{"formula": "sodium lithium protactinium sulfide (NaLi2PaS4)", "sg": "P2/m", "xc": "r²SCAN shifted to the HSE06 gap", "calculated onset–gap separation (E_onset − E_gap) [eV]": 0.24, "photon energy hν at the 10 per micron onset of direct absorption [eV]": 3.07, "α at 589 nm (direct transitions only) [per μm]": 0.00, "maximum theoretical PV efficiency for a 0.5-micrometer-thick absorber (direct absorption only) [%]": 6.4}
{"formula": "Na2MgGeSe4", "sg": "I-42m", "xc": "DFT-r2SCAN", "⟨q_Bader⟩(Na) [e]": 0.87, "⟨q_Bader⟩(Mg) [e]": 1.65, "⟨q_Bader⟩(Ge) [e]": 1.01, "⟨q_Bader⟩(Se) [e]": -1.10}
{"formula": "Rb2TiBr6", "sg": "I4/m", "xc": "DFT-PBEsol", "static εr": 9.9}
{"formula": "LiZr(CO3)(PO4)", "sg": "P2_1", "xc": "DFT-r2SCAN", "E_above_hull [meV atom⁻¹]": 57, "atomisation energy per atom [eV/atom]": 5.97, "volumetric mass density [g/cm^3]": 2.54}
{"formula": "C9H8N3O5SV", "sg": "P2_1/m", "xc": "r²SCAN+rVV10", "number of electrons in occupied 3d states per V atom": 3.0, "normalized first moment of the occupied V 3d projected density of states about the VBM [eV]": -3.91, "number of electrons in occupied 2p states per C atom": 2.6, "normalized first moment of the occupied C 2p projected density of states about the VBM [eV]": -5.49, "number of electrons in occupied 2p states per O atom": 4.7, "normalized first moment of the occupied O 2p projected density of states about the VBM [eV]": -3.99}
{"formula": "MgWF6", "sg": "R-3", "xc": "r²SCAN+U", "√⟨u²⟩ per Cartesian component for Mg at 298 K [Å]": 0.104, "√⟨u²⟩ per Cartesian component for W at 298 K [Å]": 0.092, "√⟨u²⟩ per Cartesian component for F at 298 K [Å]": 0.134}
{"formula": "scandium tungsten boride (ScWB4)", "sg": "P6/mmm", "xc": "DFT-r2SCAN", "volume-normalised absorption cross-section of a small spherical particle in water over 400–700 nm [μm²/μm³]": 15, "volume-normalised absorption cross-section of a small spherical particle in water over 700–1350 nm [μm²/μm³]": 5.4}
{"formula": "BaCu2Zn3", "sg": "P6/mmm", "xc": "DFT-r2SCAN", "imaginary dielectric function ε2 (interband only) at 3 eV": 6.9, "imaginary dielectric function ε2 (interband only) at 5 eV": 4.5}
{"formula": "scandium platinum antimonide (Sc5Pt2Sb)", "sg": "I4/mcm", "xc": "DFT-r2SCAN", "average vacancy-set energy [eV]": 1.45}
{"formula": "indium gallium nitride (In3GaN4)", "sg": "Cm", "xc": "r²SCAN with spin–orbit coupling", "remark": "The undoped crystal's own electrons and holes change the coefficient by 10 μV/K or more up to 10¹⁹ per cm³ at 600 K and up to 10²⁰ at 900 K, and the second set's often at heavier doping and lower temperature too. Those values, of which some even have their sign reversed, hang on the gap, and on giving electrons and holes the same relaxation time. r2SCAN usually makes a gap too narrow. HSE06 gives these bands a gap of 1.02 eV", "Seebeck coefficient S of the undoped material at 300 K along the principal axis of lowest conductivity [uV/K]": -495, "Seebeck coefficient S of the undoped material at 600 K along the principal axis of lowest conductivity [uV/K]": -234, "Seebeck coefficient S of the undoped material at 900 K along the principal axis of lowest conductivity [uV/K]": -158}
{"formula": "GaP(100) [F-43m] deposited on AlInAs2(001) [P-4m2] [zincblende (100)]", "xc": "r²SCAN+rVV10 with HSE06 band edges", "valence band offset of the film with respect to the substrate [eV]": -0.0276, "conduction band offset of the film with respect to the substrate [eV]": 0.787}
{"formula": "YFeAl2", "sg": "Cmcm", "xc": "DFT-r2SCAN", "normalized volume derivative of the magnetic moment, (V/M)(dM/dV)": 0.91, "bulk modulus (K) [GPa]": 85.0}
{"formula": "Pt-Zn compound PtZn3", "sg": "Pmmn", "xc": "DFT-r2SCAN", "ε1 at 633 nm": -14, "imaginary part of the dielectric function at 633 nm": 13}
{"formula": "RhPt2Ga2", "sg": "P-3m1", "xc": "HSE12", "density of states within about 0.2 eV of the Fermi energy [states/eV per atom]": 0.142}
{"formula": "Sr2Au3Si", "sg": "R-3m", "xc": "optB88-vdW", "ΔEf [eV/atom]": -0.56}
{"formula": "Mg6Se5S", "sg": "C2/m", "xc": "DFT-r2SCAN", "E_above_hull [meV atom⁻¹]": 16, "atomisation energy per atom [eV/atom]": 3.65, "volumetric mass density [g/cm^3]": 3.96}
{"formula": "Ca2Sb2O6(O2)", "sg": "P-1", "xc": "DFT-r2SCAN", "E_above_hull [meV atom⁻¹]": 119, "atomisation energy per atom [eV/atom]": 4.71, "volumetric mass density [g/cm^3]": 4.40, "DFT+SOC formation energy [eV/atom]": -2.040}
{"formula": "La-Ni-Ga compound LaNi2Ga", "sg": "Pmma", "xc": "DFT-r2SCAN", "number of electrons in occupied 4s states per Ga atom": 1.2, "centroid of the occupied Ga 4s PDOS (EF = 0) [eV]": -6.68, "number of electrons in occupied 4p states per Ga atom": 2.2, "centroid of the occupied Ga 4p PDOS (EF = 0) [eV]": -2.49}
{"formula": "thallium molybdenum fluoride (Tl2MoF6)", "sg": "P-3m1", "xc": "r²SCAN+U", "remark": "the magnetic order is undecided", "maximum local magnetic moment [μ_B]": 1.12, "saturation magnetic polarisation Js [T]": 0.16, "E(lowest non-FM order) − E(FM) [meV per magnetic atom]": 0.0}
{"formula": "Y2CuAl3", "sg": "R-3m", "xc": "DFT-r2SCAN", "bulk elastic modulus [GPa]": 86}
{"formula": "Sr2MgTeO6", "sg": "C2/m", "xc": "DFT-HSE06", "calculated minimum vertical gap between the valence and conduction bands [eV]": 4.66}
{"formula": "CsKZrS3", "sg": "C2/c", "case": "N on S's site, site 8f at 0.22 0.04 0.5", "xc": "r²SCAN+rVV10 with HSE06 band edges", "transition level ε(3+/2+) measured from the VBM [eV]": 0.23, "transition level ε(3+/2+) measured down from the CBM [eV]": 2.77, "transition level ε(2+/+) measured from the VBM [eV]": 0.25, "transition level ε(2+/+) measured down from the CBM [eV]": 2.75, "transition level ε(+/0) measured from the VBM [eV]": 0.87, "transition level ε(+/0) measured down from the CBM [eV]": 2.13}
{"formula": "potassium sodium nickel oxide (K3Na3Ni4O8)", "sg": "Cm", "case": "temperature: 300", "xc": "Boltzmann equation in PET-OMat, on a structure that the potential relaxed and DFT didn't", "Tr(κL)/3 at 300 K (BTE, ML interatomic potential) [W m-1 K-1]": 1.19, "κph at 300 K along the most thermally conductive direction, from the BTE using a machine learning potential (MLP) [W m-1 K-1]": 2.12, "Boltzmann-transport lattice thermal conductivity κl along the poorest-conducting direction at 300 K from a machine-learned force field [W m-1 K-1]": 0.45, "κL anisotropy (max/min) at 300 K from the phonon BTE with an ML potential": 4.67, "mean lattice contribution to the thermal conductivity at 300 K with all elements monoisotopic (Boltzmann equation, machine-learnt potential) [W m-1 K-1]": 1.20, "avg. phonon linewidth/frequency (300 K, BTE, ML potential) [%]": 7.51}
{"formula": "Ba3Ga3TaSi2O14", "sg": "P321", "xc": "DFT-HSE06", "calculated minimum vertical gap between the valence and conduction bands [eV]": 5.74, "bandgap calculated with spin–orbit coupling (SOC) [eV]": 5.62, "volumetric mass density [g/cm^3]": 5.46, "ΔE vs. competing phases [meV atom⁻¹]": -17}
{"formula": "NaNiIO6", "sg": "P312", "case": "conduction-band electrons", "xc": "r²SCAN with spin–orbit coupling", "thermopower S with 1e+18 carriers/cm³ at 300 K [uV/K]": -724, "thermopower S with 1e+19 carriers/cm³ at 300 K [uV/K]": -526, "thermopower S with 1e+20 carriers/cm³ at 300 K [uV/K]": -330, "thermopower S with 1e+21 carriers/cm³ at 300 K [uV/K]": -149}
{"formula": "α-Li5AlO4", "xc": "DFT-HSE06", "calculated Eg [eV]": 6.63}
{"formula": "rubidium vanadium oxide (RbVO3)", "sg": "Pbcm", "case": "conduction-band electrons", "xc": "HSE06 with spin–orbit coupling", "remark": "The electrons are so heavy that they may hop rather than move in bands, which the calculation assumes", "thermopower S with 1e+18 carriers/cm³ at 300 K [uV/K]": -729, "thermopower S with 1e+19 carriers/cm³ at 300 K [uV/K]": -531, "thermopower S with 1e+20 carriers/cm³ at 300 K [uV/K]": -337, "thermopower S with 1e+21 carriers/cm³ at 300 K [uV/K]": -172}
{"formula": "Zr-Ni-Cu compound ZrNi2Cu", "sg": "I4/mmm", "xc": "DFT-r2SCAN", "atomic volume [Å³/atom]": 13.3}
{"formula": "Ag2MgSiSe4", "sg": "I-42m", "xc": "r²SCAN+rVV10 shifted to the HSE06 gap", "calculated onset–gap separation (E_onset − E_gap) [eV]": 0.07, "photon energy hν at the 10 per micron onset of direct absorption [eV]": 3.23, "α at 589 nm (direct transitions only) [per μm]": 2.2, "maximum theoretical PV efficiency for a 0.5-micrometer-thick absorber (direct absorption only) [%]": 22.5}
{"formula": "Ag5Au2Sn", "sg": "Pbam", "case": "119Sn Mössbauer spectrum", "xc": "DFT-r2SCAN", "Sn Mössbauer shift δ (w.r.t. CaSnO3 or SnO2) [mm/s]": 2.06, "ΔEQ(Sn) [mm/s]": 0.26, "principal EFG component Vzz at the Sn site [×10²¹ V/m²]": -3.07, "Sn-site field-gradient asymmetry parameter": 0.49}
{"formula": "palladium boride (Pd7B3)", "sg": "P6_3mc", "case": "(10-10) slab", "xc": "RPBE", "ΔE_H (RPBE) [eV]": -0.09, "*OH adsorption energy ΔE from RPBE [eV]": -0.29, "RPBE adsorption energy difference ΔE_H − ΔE_OH [eV]": 0.20}
{"formula": "Cu3NbS4(100) [P-43m]/NaCl(100) [Fm-3m]", "xc": "r²SCAN+rVV10", "shortest distance across the interface [Å]": 2.40}